Simulation summary

r2SCAN meta-GGA gives Zr<sub>3</sub>Ni<sub>2</sub>AuZn<sub>3</sub> [P-62m] (remark: metallic, and in good metals electrons carry most of the heat) a bulk-to-shear modulus ratio of 2.39, a longitudinal acoustic velocity of 5.00 km/s, a shear wave velocity of 2.59 km/s, an average sound velocity of 2.90 km/s, a Debye temperature T<sub>D</sub> of 340 K and a theoretical minimum κ<sub>L</sub> of 0.88 W m-1 K-1.
r2SCAN+U+rVV10 predicts that CaMn<sub>2</sub>I<sub>6</sub> [P-31m] has a bulk-to-shear modulus ratio of 1.87, a longitudinal acoustic velocity of 2.49 km/s, a shear wave velocity of 1.39 km/s, an average sound velocity of 1.55 km/s, a Debye temperature T<sub>D</sub> of 139 K and a theoretical minimum κ<sub>L</sub> of 0.27 W m-1 K-1.
r2SCAN+rVV10 gives C<sub>14</sub>H<sub>11</sub>GdN<sub>2</sub>O<sub>11</sub> [P-1] a bulk-to-shear modulus ratio of 1.95, a longitudinal acoustic velocity of 4.75 km/s, a shear wave velocity of 2.62 km/s, an average sound velocity of 2.92 km/s, a Debye temperature T<sub>D</sub> of 409 K and a theoretical minimum κ<sub>L</sub> of 1.2 W m-1 K-1.
r2SCAN meta-GGA gives Hf3Co2Rh [P4/mmm] (remark: metallic, and in good metals electrons carry most of the heat) a bulk-to-shear modulus ratio of 2.27, a longitudinal acoustic velocity of 4.52 km/s, a shear wave velocity of 2.38 km/s, an average sound velocity of 2.66 km/s, a Debye temperature T<sub>D</sub> of 312 K and a theoretical minimum κ<sub>L</sub> of 0.80 W m-1 K-1.
r2SCAN+U gives Ba<sub>6</sub>Mn<sub>5</sub>O<sub>16</sub> [Cmce] a bulk-to-shear modulus ratio of 2.05, a longitudinal acoustic velocity of 5.28 km/s, a shear wave velocity of 2.87 km/s, an average sound velocity of 3.20 km/s, a Debye temperature T<sub>D</sub> of 396 K and a theoretical minimum κ<sub>L</sub> of 1.1 W m-1 K-1.
r2SCAN+rVV10 gives Nb<sub>7</sub>Te<sub>12</sub> [C2/m] (remark: metallic, and in good metals electrons carry most of the heat) a bulk-to-shear modulus ratio of 1.71, a longitudinal acoustic velocity of 3.43 km/s, a shear wave velocity of 1.97 km/s, an average sound velocity of 2.18 km/s, a Debye temperature T<sub>D</sub> of 219 K and a theoretical minimum κ<sub>L</sub> of 0.46 W m-1 K-1.
r2SCAN meta-GGA gives Ti<sub>3</sub>Ta<sub>3</sub>N [Fd-3m] (remark: metallic, and in good metals electrons carry most of the heat) a bulk-to-shear modulus ratio of 3.31, a longitudinal acoustic velocity of 4.76 km/s, a shear wave velocity of 2.21 km/s, an average sound velocity of 2.49 km/s, a Debye temperature T<sub>D</sub> of 296 K and a theoretical minimum κ<sub>L</sub> of 0.82 W m-1 K-1.
r2SCAN meta-GGA predicts that Cr2FeRhN [Pmm2] (remark: metallic, and in good metals electrons carry most of the heat) has a bulk-to-shear modulus ratio of 1.78, a longitudinal acoustic velocity of 6.18 km/s, a shear wave velocity of 3.50 km/s, an average sound velocity of 3.89 km/s, a Debye temperature T<sub>D</sub> of 509 K and a theoretical minimum κ<sub>L</sub> of 1.4 W m-1 K-1.